First-principles data

Y₃CuGeS₇ (space group P6₃), Ge_Y, at the allowed chemical potentials that minimize its formation energy by r2SCAN with HSE06 band edges → formation energy with Fermi level at valence band top (charge 0) 1.69 eV, formation energy with Fermi level at valence band top (charge -1) 2.32 eV
NaErS₂ (space group R-3m), N_S, at the allowed chemical potentials that minimize its formation energy by r2SCAN with HSE06 band edges → formation energy with Fermi level at valence band top (charge +2) 0.94 eV, formation energy with Fermi level at valence band top (charge 0) 2.21 eV, formation energy with Fermi level at valence band top (charge -1) 3.07 eV
GeIrSe (space group P2₁), Br_Se, Wyckoff 2a (0.34, 0.26, 0.94), at the chemical potential limit that most favors the defect by r2SCAN with HSE06 band edges → formation energy with Fermi level at valence band top (charge +1) 0.85 eV, formation energy with Fermi level at valence band top (charge 0) 1.61 eV, formation energy with Fermi level at valence band top (charge -1) 2.51 eV
Cu2MgTiS4 (space group I-42m), Zn on Cu's site, in the growth that favours it most by r2SCAN with HSE06 band edges (remark: further charges may be stable) → formation energy with Fermi level at valence band top (charge +1) -0.36 eV, formation energy with Fermi level at valence band top (charge 0) 1.27 eV
Al2AsP (space group P-4m2), O on As's site, in the growth that favours it most by r2SCAN with HSE06 band edges → formation energy with Fermi level at valence band top (charge +1) 1.29 eV, formation energy with Fermi level at valence band top (charge -1) 4.42 eV
Au2(Se2O5)(SeO3)2 (space group C2/c), F on O's site, site 8f at 0.13 0.05 0.75, in equilibrium with the phases into which the crystal would decompose by r2SCAN with HSE06 band edges (remark: further charges may be stable) → formation energy with Fermi level at valence band top (charge +1) -1.30 eV, formation energy with Fermi level at valence band top (charge -1) 3.86 eV
Sr₂Zn₂O₂SeS (space group P3m1), V_Zn, defect on 1c at 2/3, 1/3, 0.26, in the growth limit where it forms most readily by r2SCAN with HSE06 band edges → formation energy with Fermi level at valence band top (charge +4) 2.76 eV, formation energy with Fermi level at valence band top (charge +3) 2.20 eV, formation energy with Fermi level at valence band top (charge +2) 2.03 eV, formation energy with Fermi level at valence band top (charge +1) 2.94 eV, formation energy with Fermi level at valence band top (charge 0) 2.98 eV, formation energy with Fermi level at valence band top (charge -1) 3.56 eV
MgHgSi₂P₄ (space group I-4), As_Si, Wyckoff position 2d (0, 0.5, 0.75), growth conditions most favorable for the defect by r2SCAN with HSE06 band edges → formation energy with Fermi level at valence band top (charge +1) 0.18 eV, formation energy with Fermi level at valence band top (charge 0) 1.78 eV, formation energy with Fermi level at valence band top (charge -1) 3.64 eV
LiBeN (space group P2₁/c), Mg_Li, at the allowed chemical potentials that minimize its formation energy by r2SCAN with HSE06 band edges (remark: further charges may be stable) → formation energy with Fermi level at valence band top (charge +1) -1.82 eV
ordered In₀.₇₅Al₀.₂₅P (space group P-43m), Al_In, at the allowed chemical potentials that minimize its formation energy by r2SCAN with HSE06 band edges → formation energy with Fermi level at valence band top (charge 0) 0.06 eV
chalcopyrite silver aluminum sulfide (space group I-42d), P_S, at the allowed chemical potentials that minimize its formation energy by r2SCAN with HSE06 band edges → formation energy with Fermi level at valence band top (charge +1) 0.71 eV, formation energy with Fermi level at valence band top (charge 0) 1.17 eV, formation energy with Fermi level at valence band top (charge -1) 2.72 eV
ordered ZnTe₀.₅Se₀.₅ (space group P-4m2), V_Se, at the allowed chemical potentials that minimize its formation energy by r2SCAN+rVV10 with HSE06 band edges → formation energy with Fermi level at valence band top (charge +2) 0.27 eV, formation energy with Fermi level at valence band top (charge +1) 1.70 eV, formation energy with Fermi level at valence band top (charge 0) 2.13 eV
HgIn₄As₄Se (space group R3m), Mg_In, Wyckoff 3a (0, 0, 0.6), at the chemical potential limit that most favors the defect by r2SCAN+rVV10 with HSE06 band edges → formation energy with Fermi level at valence band top (charge 0) 1.54 eV, formation energy with Fermi level at valence band top (charge -1) 1.57 eV
Ag₂BiSbSe₄ (space group Imma), Sb_Bi, at the allowed chemical potentials that minimize its formation energy by r2SCAN with HSE06 band edges → formation energy with Fermi level at valence band top (charge +2) 0.59 eV, formation energy with Fermi level at valence band top (charge +1) 0.34 eV, formation energy with Fermi level at valence band top (charge 0) 0.10 eV
rutile titanium dioxide (space group P4₂/mnm), Tiᵢ, at the allowed chemical potentials that minimize its formation energy by r2SCAN with HSE06 band edges (remark: further charges may be stable) → formation energy with Fermi level at valence band top (charge +4) -10.19 eV, formation energy with Fermi level at valence band top (charge +3) -7.47 eV, formation energy with Fermi level at valence band top (charge +2) -4.69 eV
AgCuIn₂S₄ (space group I-42m), Mg_In, at the allowed chemical potentials that minimize its formation energy by r2SCAN with HSE06 band edges → formation energy with Fermi level at valence band top (charge 0) 0.92 eV, formation energy with Fermi level at valence band top (charge -1) 1.00 eV